Simulation summary

| formula | symmetry | method | volume per atom [Å³/atom] |
|---|---|---|---|
| Rh3CdB | Pm-3m | r2SCAN | 13.9 |
| Al₃BNP₃ | Cm | PBEsol | 15.5 |